Computed values

| compound | symmetry | case | method | remark | result |
|---|---|---|---|---|---|
| ThSn2 | Cmcm | - | r2SCAN meta-GGA | - | Th 6d PDOS per atom integrated over occupied states 3.0; occupied Th 6d band centre relative to E_F -2.34 eV; Th 5f PDOS per atom integrated over occupied states 0.4; occupied Th 5f band centre relative to E_F -1.47 eV; Sn 5s PDOS per atom integrated over occupied states 1.4; occupied Sn 5s band centre relative to E_F -7.23 eV |
| LaAu2GaGe | P4/nmm | - | HSE06 hybrid DFT | - | calculated energy band gap 0.00 eV |
| Fe5Si2B | I4/mcm | - | r2SCAN meta-GGA | - | atomic volume 10.5 Å³ per atom |
| Mg₅Pd₂Au | No. 55 | - | r2SCAN meta-GGA | - | plasma frequency ω_p 5.76 eV; root-mean-square Fermi velocity 8.66 ×10⁵ m/s; ρλ 13.5 ×10⁻¹⁶ Ω m²; minimum plasma frequency 5.40 eV; largest intraband plasma frequency 6.13 eV; ρ_0λ along the best axis 12.4 ×10⁻¹⁶ Ω m² |
| AgMg₂Nb₂O₈ | No. 2 | - | r2SCAN meta-GGA | - | bulk elastic modulus 123 GPa |
| hexagonal PtSb (101̄0)/cubic SrTiO₃ (100) interface | - | - | r2SCAN+rVV10 with HSE06 band edges | this method failed a lab check: a barrier's change between two metals on one substrate | Φ_Bn 0.31 eV; Φ_Bp 3.02 eV |
| calcium scandate(100) slab | No. 62 | top layer Ca, then O, from the bulk band edges | r2SCAN meta-GGA | - | CBM depth below vacuum 0.76 eV |
| C₁₃H₂₂N₂O₂ | No. 2 | - | r2SCAN+rVV10 | - | energy separation between the two highest valence bands 0.00 eV |